ZrI2Cl (Pmm2); r2SCAN+rVV10; D_calc: 4.46 g/cm3; energy above the convex hull of competing phases: 19 meV per atom; cohesive energy: 3.98 eV/atom
zinc oxide (ZnO); PET-OMAD-S+D3(BJ) (machine-learned potential); lattice thermal conductivity (κ_xx + κ_yy + κ_zz)/3 at 300 K: 42.46 W m⁻¹ K⁻¹; phonon thermal conductivity κ_ph in the plane normal to c at 300 K: 39.42 W m⁻¹ K⁻¹; c-axis component of the lattice thermal conductivity tensor at 300 K: 48.54 W m⁻¹ K⁻¹; Tr(κ_L)/3 at 300 K with zero isotopic mass variance: 47.16 W m⁻¹ K⁻¹ [expt.: thermal conductivity = 60 W/(m K) (ceramic, 298 K, 0.5% porosity), thermal conductivity = 60 W/(m K) (wurtzite, in the basal plane), thermal conductivity = 54 W/(m K) (single crystal, along c, 300 K)]